Calculated properties

MgZnGe2As4 [I-4] | r2SCAN meta-GGA | unit-cell volume: 377.8 Å³ | number of formula units Z: 2